First-principles data

Formula, Space group, System, Functional, Remark, Result
wurtz-kesterite SnCdAg2S4, -, n-type conduction, r²SCAN + spin-orbit coupling, -, thermoelectric power (TEP) at room temperature with doping of 1e+18 per cubic centimetre -250 μV/K; thermoelectric power (TEP) at room temperature with doping of 1e+19 per cubic centimetre -93 μV/K; thermoelectric power (TEP) at room temperature with doping of 1e+20 per cubic centimetre -27 μV/K
LiCaZn3Al4, P4/mmm, spin-orbit: if heavy, DFT (r2SCAN), -, "minimum over directions of the phonon-limited resistivity ρ at room temperature (r2SCAN, with SOC correction if any) 13.98 μΩ·cm; maximum-to-minimum directional resistivity ratio from r2SCAN with any spin-orbit coupling correction 2.03; ρph(77 K) from Ziman's formula (r2SCAN, with any SOC correction) 2.45 μΩ·cm; temperature coefficient of the phonon-limited resistivity at room temperature (r2SCAN, with any spin-orbit correction) 0.374 % per K; τ_Drude (300 K, r2SCAN, SOC-corrected where applicable) 11.0 fs; r2SCAN plasma energy including any spin-orbit correction 5.15 eV"
farringtonite Mg3(PO4)2, P21/c, electrons, r²SCAN + spin-orbit coupling, -, peak thermoelectric power factor per relaxation time at room temperature 3.0 ×10¹⁰ W/(m K² s); peak thermoelectric power factor per relaxation time at 600 K 8.3 ×10¹⁰ W/(m K² s); peak thermoelectric power factor per relaxation time at 900 K 15 ×10¹⁰ W/(m K² s)
trigonal CrMn2O6, "P-31m, No. 162", -, DFT (r2SCAN), -, compression modulus 239 GPa
KNa2BO3, Pmmn, Pm on Na's site, r²SCAN with HSE06 band edges, further charges may be stable; 4f levels left out, ε(+1/+2) − Ev 3.48 eV; Ec − ε(+1/+2) 1.20 eV; ε(0/+1) − Ev 4.39 eV; Ec − ε(0/+1) 0.29 eV
triclinic NbLiCs2S4, "P-1, No. 2", at T = 300 K, r²SCAN+rVV10, -, lattice thermal conductivity 0.60 W/(m K); isotopically pure κph 0.60 W/(m K); κ_lat (grain size 100 nm) 0.50 W/(m K); thermal diffusivity due to phonons 0.48 mm²/s; isochoric heat capacity per unit volume 1.24 MJ/(m³ K); heat-capacity-weighted relative anharmonic linewidth (% of phonon frequency) 5.2
trigonal Sn3ZrS7Se, "P3m1, No. 156", applied [11-20]–[1-100] shear of +3.38%, DFT-LDA, -, strain energy 3.963 meV atom⁻¹; shearing stress (τ) 1.726 GPa
rhombohedral AlLaO3, "R-3c, No. 167", defect pair of substitutional magnesium on the aluminum site and a vacant aluminum site (MgAl–VAl), DFT (r2SCAN), a level of Mg_Al–v_Al may be missing, Eb (energy released on pairing) for Mg_Al^{-1} + Va_Al^{-3} → (Mg_Al–Va_Al)^{-4} -0.54 eV
rhombohedral Pb2ZnFeO6, "R3, No. 146", -, DFT (r2SCAN), -, volume 13 Å³ per atom
rhombohedral Sn2MnTe4, "R-3m, No. 166", -, r²SCAN+rVV10, -, area-normalized exfoliation energy 21.0 meV/Å^2; exfoliation energy without dispersion correction 5.8 meV/Å^2
TiPdAl5, P4/mmm, -, DFT (r2SCAN), -, unscreened Drude plasma frequency ħω_p 4.38 eV; smallest principal value of unscreened ħω_p 3.01 eV; position of the lowest plasmon resonance 16.51 eV; αs (opaque sample) 45 %; daylight transmittance of a 10 nm film 25 %; bandwidth of hyperbolic dispersion 0.00 eV
cubic FeMgSr2O6, "Fm-3m, No. 225", -, r²SCAN+U, -, shear modulus 85.0 GPa; elastic modulus 212 GPa; Poisson's ratio (μ) 0.25; theoretical density 5.04 g cm⁻³; inverse volume compressibility 140 GPa; universal anisotropy index (5G_V/GR + KV/KR − 6) 0.00
hP12-WB2, -, -, N12, -, density of states within about 0.4 eV of the Fermi energy 0.284 states/eV per atom
rhombohedral YCrB2O6, "R-3, No. 148", -, r²SCAN+U, -, net magnetic moment μ 0.3 μ_B/atom
stannite-type CdCu2SiTe4, -, "substitutional europium on the cadmium site (EuCd), in the growth regime where the defect forms most readily", r²SCAN+rVV10 with HSE06 band edges, -, defect formation energy with EF halfway between the VBM and CBM 1.26 eV
orthorhombic Pd4Si, "Cmmm, No. 65", -, DFT (r2SCAN), -, elastic stiffness constant C11 245 GPa; elastic stiffness constant C12 122 GPa; elastic stiffness constant C13 166 GPa; elastic stiffness constant C22 262 GPa; elastic stiffness constant C23 129 GPa; elastic stiffness constant C33 239 GPa
tetragonal Zn2Ru2LaC, "P4/mmm, No. 123", -, PBEsol+DMFT, -, max. long-lived d moment (PM state) 0.083 Bohr magnetons; largest equal-time local magnetic moment of any d shell 1.469 Bohr magnetons; quasiparticle mass renormalization 1.085
monoclinic Rh2PdMnS8, "P2/m, No. 10", -, DFT (r2SCAN), -, maximum ρλ over the transport axes 29.9 ×10⁻¹⁶ Ω m²; degree of spin polarization of the current -28 %
La2Pd4CuGa3, P-4m2, -, DFT (r2SCAN), -, shear modulus 16.5 GPa; elastic modulus 47.1 GPa; Poisson's ratio (μ) 0.43; theoretical density 8.39 g cm⁻³; inverse volume compressibility 106 GPa; universal anisotropy index (5G_V/GR + KV/KR − 6) 1.8
tetragonal Zn2Rh5Ti (100) surface, "I4/mmm, No. 139", slab thickness = 3.9 Å, DFT (r2SCAN), -, electron work function 4.8 eV
orthorhombic Al2IrLa, "Cmcm, No. 63", -, DFT (r2SCAN), -, bandwidth of hyperbolic dispersion 0.00 eV; ⟨ε2^inter⟩ (800–2500 nm) 32
monoclinic NbZr2HfTe8, "P2/m, No. 10", -, r²SCAN+D3(BJ), -, theoretical density 6.896 g cm⁻³; mean nearest-neighbor separation 2.862 angstrom; a 6.748 angstrom; length of lattice vector b 3.894 angstrom; lattice constant c 13.51 angstrom; interaxial angle β in the conventional cell 90.01 °
hexagonal IrMg4Y9, "P63/mmc, No. 194", -, DFT (r2SCAN), -, volume 29 Å³ per atom
Li2O, Pnma, (011) surface, DFT (r2SCAN), -, surface energy per unit area 0.8 J/m^2
monoclinic BiAg2GeO5, "P21/c, No. 14", -, r²SCAN+rVV10, -, volume 15 Å³ per atom
tetragonal V3Mg4LiO12, "I-42d, No. 122", -, DFT (r2SCAN), -, first-neighbor distance r(V–O) 1.71 angstrom; first-neighbor distance r(Mg–O) 2.01 angstrom; first-neighbor distance r(Li–O) 2.24 angstrom
trigonal ordered MoSe1.5S0.5, "P3m1, No. 156", "substitutional niobium on the molybdenum site (NbMo), 1a site, fractional coordinates 0, 0, 0, growth limit where the defect forms most readily", r²SCAN+rVV10 with HSE06 band edges, -, defect formation energy with EF halfway between the VBM and CBM -0.33 eV
orthorhombic IrY2Si, "Amm2, No. 38", -, DFT (r2SCAN), -, lowest zone-center optical phonon frequency (negative if imaginary) 90.82 cm⁻¹
orthorhombic AlTa3N, "Cmcm, No. 63", -, DFT (r2SCAN), -, shear modulus 106 GPa; elastic modulus 275 GPa
La2Zr2O7 (110) covered by YZn (110), -, -, r²SCAN+rVV10, -, shortest film–substrate distance 2.12 angstrom; interface dipole 1.37 eV
trigonal Ir2CaBa3O9 (10-10) surface, "P-3m1, No. 164", "terminated by half a plane of BaCaO, with 2 O beneath", DFT (r2SCAN), -, mean surface energy γ 1.28 J/m^2; half the trace of the mean surface stress tensor (tensile positive) 0.8 N/m
amorphous As33Ga12Se31Te24, -, -, r²SCAN+rVV10, a learned potential made the glass; this method failed its lab check; its conductivities tend to be low, thermal conductivity at 100 K from Allen-Feldman theory 0.133 W/(m K); thermal conductivity at 150 K from Allen-Feldman theory 0.140 W/(m K); thermal conductivity at 200 K from Allen-Feldman theory 0.143 W/(m K); thermal conductivity at 250 K from Allen-Feldman theory 0.144 W/(m K); thermal conductivity at 400 K from Allen-Feldman theory 0.146 W/(m K); thermal conductivity at 500 K from Allen-Feldman theory 0.146 W/(m K)